Simulation summary

## AsCaSY [R3m]
LMBJ results
effective mass of electrons: 0.36 mₑ

## Ag2Br6InRb [R3]
r2SCAN+rVV10 results
effective mass of electrons: 0.36 mₑ

## AsIrTe [Pca2_1], -0.75% uniaxial strain along [010]
mBJ results
effective mass of electrons: 0.82 mₑ

## C12H33F12N6NaO12Si2 [P-1]
r2SCAN+rVV10 results
effective mass of electrons: 8.40 mₑ